{"formula": "trigonal As2 Hg1 O6", "sg": "#162", "case": "electron carriers", "xc": "HSE06 + spin-orbit coupling", "thermopower at 900 K for a doping level of 1e+18 cm⁻³ [μV/K]": -456, "thermopower at 900 K for a doping level of 1e+19 cm⁻³ [μV/K]": -262, "thermopower at 900 K for a doping level of 1e+20 cm⁻³ [μV/K]": -99}
{"formula": "double perovskite Ca2ScTaO6", "case": "hole carriers", "xc": "HSE06 + spin-orbit coupling", "thermopower at 900 K for a doping level of 1e+18 cm⁻³ [μV/K]": 895, "thermopower at 900 K for a doping level of 1e+19 cm⁻³ [μV/K]": 697, "thermopower at 900 K for a doping level of 1e+20 cm⁻³ [μV/K]": 499, "thermopower at 900 K for a doping level of 1e+21 cm⁻³ [μV/K]": 307}
{"formula": "orthorhombic Ca1 Ga1 La1 O4", "sg": "#62", "case": "electron carriers", "xc": "HSE06 + spin-orbit coupling", "thermopower at 900 K for a doping level of 1e+18 cm⁻³ [μV/K]": -540, "thermopower at 900 K for a doping level of 1e+19 cm⁻³ [μV/K]": -343, "thermopower at 900 K for a doping level of 1e+20 cm⁻³ [μV/K]": -161}
{"formula": "SrBr2", "sg": "Pnma", "case": "electrons", "xc": "HSE06 + spin-orbit coupling", "thermopower at 900 K for a doping level of 1e+18 cm⁻³ [μV/K]": -502, "thermopower at 900 K for a doping level of 1e+19 cm⁻³ [μV/K]": -306, "thermopower at 900 K for a doping level of 1e+20 cm⁻³ [μV/K]": -133}
{"formula": "tetragonal Ag1 La5 S8", "sg": "#82", "case": "hole carriers", "xc": "HSE06 + spin-orbit coupling", "thermopower at 900 K for a doping level of 1e+18 cm⁻³ [μV/K]": 710, "thermopower at 900 K for a doping level of 1e+19 cm⁻³ [μV/K]": 512, "thermopower at 900 K for a doping level of 1e+20 cm⁻³ [μV/K]": 313, "thermopower at 900 K for a doping level of 1e+21 cm⁻³ [μV/K]": 114}
{"formula": "monoclinic Ba2 Bi2 O2 Se3", "sg": "#12", "case": "electron carriers", "xc": "r2SCAN + spin-orbit coupling", "remark": "The undoped crystal's own electrons and holes change the coefficient by 10 μV/K or more up to 10¹⁸ per cm³ at 900 K, and the second set's often at heavier doping and lower temperature too. Those values hang on the gap, and on giving electrons and holes the same relaxation time. r2SCAN usually makes a gap too narrow. HSE06 gives these bands a gap of 1.42 eV", "thermopower at 900 K for a doping level of 1e+18 cm⁻³ [μV/K]": -646, "thermopower at 900 K for a doping level of 1e+19 cm⁻³ [μV/K]": -467, "thermopower at 900 K for a doping level of 1e+20 cm⁻³ [μV/K]": -268, "thermopower at 900 K for a doping level of 1e+21 cm⁻³ [μV/K]": -69}
{"formula": "Cu2In2SeS3", "sg": "C2", "case": "holes", "xc": "HSE06 + spin-orbit coupling", "thermopower at 900 K for a doping level of 1e+18 cm⁻³ [μV/K]": 717, "thermopower at 900 K for a doping level of 1e+19 cm⁻³ [μV/K]": 537, "thermopower at 900 K for a doping level of 1e+20 cm⁻³ [μV/K]": 341, "thermopower at 900 K for a doping level of 1e+21 cm⁻³ [μV/K]": 158}
{"formula": "Mg2GaSbN4", "sg": "Pmn21", "case": "electrons", "xc": "r2SCAN + spin-orbit coupling", "thermopower at 900 K for a doping level of 1e+18 cm⁻³ [μV/K]": -434, "thermopower at 900 K for a doping level of 1e+19 cm⁻³ [μV/K]": -243, "thermopower at 900 K for a doping level of 1e+20 cm⁻³ [μV/K]": -91}
{"formula": "CaGa2O4", "sg": "Pna21", "case": "electrons", "xc": "r2SCAN + spin-orbit coupling", "thermopower at 900 K for a doping level of 1e+18 cm⁻³ [μV/K]": -512, "thermopower at 900 K for a doping level of 1e+19 cm⁻³ [μV/K]": -316, "thermopower at 900 K for a doping level of 1e+20 cm⁻³ [μV/K]": -140}
{"formula": "GaTaO4", "sg": "C2/m", "case": "electrons", "xc": "HSE06 + spin-orbit coupling", "thermopower at 900 K for a doping level of 1e+18 cm⁻³ [μV/K]": -771, "thermopower at 900 K for a doping level of 1e+19 cm⁻³ [μV/K]": -573, "thermopower at 900 K for a doping level of 1e+20 cm⁻³ [μV/K]": -375, "thermopower at 900 K for a doping level of 1e+21 cm⁻³ [μV/K]": -180}
{"formula": "K2SrCdSb2", "sg": "Pmc21", "case": "holes", "xc": "r2SCAN + spin-orbit coupling", "remark": "The undoped crystal's own electrons and holes change the coefficient by 10 μV/K or more up to 10¹⁸ per cm³ at 600 K and up to 10¹⁹ at 900 K, and the second set's often at heavier doping and lower temperature too. Those values hang on the gap, and on giving electrons and holes the same relaxation time. r2SCAN usually makes a gap too narrow. HSE06 gives these bands a gap of 0.73 eV", "thermopower at 900 K for a doping level of 1e+18 cm⁻³ [μV/K]": 18, "thermopower at 900 K for a doping level of 1e+19 cm⁻³ [μV/K]": 383, "thermopower at 900 K for a doping level of 1e+20 cm⁻³ [μV/K]": 218, "thermopower at 900 K for a doping level of 1e+21 cm⁻³ [μV/K]": 70}
{"formula": "monoclinic Be2 F5 Rb1", "sg": "#5", "case": "hole carriers", "xc": "HSE06 + spin-orbit coupling", "remark": "The holes are so heavy that they may hop rather than move in bands, which the calculation assumes", "thermopower at 900 K for a doping level of 1e+18 cm⁻³ [μV/K]": 915, "thermopower at 900 K for a doping level of 1e+19 cm⁻³ [μV/K]": 717, "thermopower at 900 K for a doping level of 1e+20 cm⁻³ [μV/K]": 518, "thermopower at 900 K for a doping level of 1e+21 cm⁻³ [μV/K]": 320}
{"formula": "orthorhombic Au1 Cs3 Ge4", "sg": "#59", "case": "hole carriers", "xc": "HSE06 + spin-orbit coupling", "thermopower at 900 K for a doping level of 1e+18 cm⁻³ [μV/K]": 720, "thermopower at 900 K for a doping level of 1e+19 cm⁻³ [μV/K]": 538, "thermopower at 900 K for a doping level of 1e+20 cm⁻³ [μV/K]": 341, "thermopower at 900 K for a doping level of 1e+21 cm⁻³ [μV/K]": 154}
{"formula": "rhombohedral K1 S2 Sc1", "sg": "#166", "case": "electron carriers", "xc": "HSE06 + spin-orbit coupling", "thermopower at 900 K for a doping level of 1e+18 cm⁻³ [μV/K]": -714, "thermopower at 900 K for a doping level of 1e+19 cm⁻³ [μV/K]": -516, "thermopower at 900 K for a doping level of 1e+20 cm⁻³ [μV/K]": -320, "thermopower at 900 K for a doping level of 1e+21 cm⁻³ [μV/K]": -143}
{"formula": "BaTe2O6", "sg": "Cmcm", "case": "holes", "xc": "HSE06 + spin-orbit coupling", "thermopower at 900 K for a doping level of 1e+18 cm⁻³ [μV/K]": 788, "thermopower at 900 K for a doping level of 1e+19 cm⁻³ [μV/K]": 590, "thermopower at 900 K for a doping level of 1e+20 cm⁻³ [μV/K]": 392, "thermopower at 900 K for a doping level of 1e+21 cm⁻³ [μV/K]": 198}
{"formula": "Sr2La2MgTi3O12", "sg": "P1", "case": "electrons", "xc": "HSE06 + spin-orbit coupling", "thermopower at 900 K for a doping level of 1e+18 cm⁻³ [μV/K]": -652, "thermopower at 900 K for a doping level of 1e+19 cm⁻³ [μV/K]": -454, "thermopower at 900 K for a doping level of 1e+20 cm⁻³ [μV/K]": -256, "thermopower at 900 K for a doping level of 1e+21 cm⁻³ [μV/K]": -74}
{"formula": "hexagonal Ag1 La3 S7 Sn1", "sg": "#173", "case": "hole carriers", "xc": "r2SCAN + spin-orbit coupling", "thermopower at 900 K for a doping level of 1e+18 cm⁻³ [μV/K]": 723, "thermopower at 900 K for a doping level of 1e+19 cm⁻³ [μV/K]": 525, "thermopower at 900 K for a doping level of 1e+20 cm⁻³ [μV/K]": 327, "thermopower at 900 K for a doping level of 1e+21 cm⁻³ [μV/K]": 136}
{"formula": "cubic Hg1 Mg3 S4", "sg": "#215", "case": "electron carriers", "xc": "r2SCAN + spin-orbit coupling", "thermopower at 900 K for a doping level of 1e+18 cm⁻³ [μV/K]": -458, "thermopower at 900 K for a doping level of 1e+19 cm⁻³ [μV/K]": -264, "thermopower at 900 K for a doping level of 1e+20 cm⁻³ [μV/K]": -108}
{"formula": "tetragonal Ca1 S5 Sr4", "sg": "#139", "case": "electron carriers", "xc": "r2SCAN + spin-orbit coupling", "thermopower at 900 K for a doping level of 1e+18 cm⁻³ [μV/K]": -634, "thermopower at 900 K for a doping level of 1e+19 cm⁻³ [μV/K]": -436, "thermopower at 900 K for a doping level of 1e+20 cm⁻³ [μV/K]": -242, "thermopower at 900 K for a doping level of 1e+21 cm⁻³ [μV/K]": -85}
{"formula": "orthorhombic mercury(I) tellurite", "sg": "#28", "case": "electron carriers", "xc": "r2SCAN + spin-orbit coupling", "thermopower at 900 K for a doping level of 1e+18 cm⁻³ [μV/K]": -645, "thermopower at 900 K for a doping level of 1e+19 cm⁻³ [μV/K]": -449, "thermopower at 900 K for a doping level of 1e+20 cm⁻³ [μV/K]": -267, "thermopower at 900 K for a doping level of 1e+21 cm⁻³ [μV/K]": -137}
{"formula": "Ba2YAuO6", "sg": "Fm-3m", "case": "electrons", "xc": "HSE06 + spin-orbit coupling", "thermopower at 900 K for a doping level of 1e+18 cm⁻³ [μV/K]": -772, "thermopower at 900 K for a doping level of 1e+19 cm⁻³ [μV/K]": -574, "thermopower at 900 K for a doping level of 1e+20 cm⁻³ [μV/K]": -376, "thermopower at 900 K for a doping level of 1e+21 cm⁻³ [μV/K]": -185}
{"formula": "orthorhombic As3 In4 P1", "sg": "#25", "case": "hole carriers", "xc": "r2SCAN + spin-orbit coupling", "remark": "The undoped crystal's own electrons and holes change the coefficient by 10 μV/K or more up to 10¹⁸ per cm³ at 600 K and up to 10¹⁹ at 900 K, and the second set's often at heavier doping and lower temperature too. Those values, of which some even have their sign reversed, hang on the gap, and on giving electrons and holes the same relaxation time. r2SCAN usually makes a gap too narrow. HSE06 gives these bands a gap of 0.59 eV", "thermopower at 900 K for a doping level of 1e+18 cm⁻³ [μV/K]": -90, "thermopower at 900 K for a doping level of 1e+19 cm⁻³ [μV/K]": 293, "thermopower at 900 K for a doping level of 1e+20 cm⁻³ [μV/K]": 255, "thermopower at 900 K for a doping level of 1e+21 cm⁻³ [μV/K]": 108}
{"formula": "Sr3B2N4", "sg": "Pm-3m", "case": "holes", "xc": "HSE06 + spin-orbit coupling", "thermopower at 900 K for a doping level of 1e+18 cm⁻³ [μV/K]": 712, "thermopower at 900 K for a doping level of 1e+19 cm⁻³ [μV/K]": 514, "thermopower at 900 K for a doping level of 1e+20 cm⁻³ [μV/K]": 318, "thermopower at 900 K for a doping level of 1e+21 cm⁻³ [μV/K]": 135}
{"formula": "tetragonal PZT 25/75", "sg": "#107", "case": "hole carriers", "xc": "r2SCAN + spin-orbit coupling", "thermopower at 900 K for a doping level of 1e+18 cm⁻³ [μV/K]": 641, "thermopower at 900 K for a doping level of 1e+19 cm⁻³ [μV/K]": 443, "thermopower at 900 K for a doping level of 1e+20 cm⁻³ [μV/K]": 250, "thermopower at 900 K for a doping level of 1e+21 cm⁻³ [μV/K]": 93}